DFT results

compound; space group; method; result
ScPSe₂S₂; P1̄; r2SCAN+rVV10; "vib. free energy (50 K) 42 meV atom⁻¹; vib. free energy (100 K) 38 meV atom⁻¹; vib. free energy (200 K) 22 meV atom⁻¹; vib. free energy (298 K) -5 meV atom⁻¹; vib. free energy (600 K) -126 meV atom⁻¹; vib. free energy (1000 K) -345 meV atom⁻¹"
Ga₆MgLa₂; P3̄m1; DFT (r2SCAN); "principal EFG component Vzz at the La site -0.01 ×10²¹ V/m²; principal EFG component Vzz at the Mg site -0.17 ×10²¹ V/m²; EFG asymmetry parameter η at the Mg site 0.00; absolute value of the nuclear quadrupole coupling constant of magnesium 0.796 MHz; max. NQR freq. (Mg) 0.239 MHz; principal EFG component Vzz at the Ga site -5.73 ×10²¹ V/m²"
BiMg₄SbN; Cmcm; DFT (r2SCAN); DOS at the Fermi level (SOC included) 0.23 per eV per atom
MoW₃Hg₂Se₆S₂; P3̄m1; r2SCAN+rVV10; magnetic moment 0.00 μB per atom